Simulation summary

rhombohedral Tl$_{3}$Ce$_{3}$NpS$_{8}$ in R$\bar{3}$m, 237Np Mössbauer spectroscopy by r2SCAN+rVV10 -> chemical isomer shift of neptunium with respect to NpAl$_{2}$ -1 mm/s
cubic K$_{4}$CaNp$_{3}$O$_{12}$ in Im$\bar{3}$m, 237Np Mössbauer spectroscopy by r2SCAN meta-GGA -> chemical isomer shift of neptunium with respect to NpAl$_{2}$ -61 mm/s
Rb4PaNp3S8 in R-3m, 237Np Mössbauer spectrum by r2SCAN+rVV10 -> chemical isomer shift of neptunium with respect to NpAl$_{2}$ 22 mm/s
K3NpF6 in P21/c, 237Np Mössbauer spectrum by r2SCAN meta-GGA -> chemical isomer shift of neptunium with respect to NpAl$_{2}$ 35 mm/s
orthorhombic Na$_{2}$NpTeO$_{7}$ in Ama2, 237Np Mössbauer spectroscopy by r2SCAN meta-GGA -> chemical isomer shift of neptunium with respect to NpAl$_{2}$ -54 mm/s
rhombohedral Rb$_{3}$La$_{3}$NpS$_{8}$ in R$\bar{3}$m, 237Np Mössbauer spectroscopy by r2SCAN+rVV10 -> chemical isomer shift of neptunium with respect to NpAl$_{2}$ -4 mm/s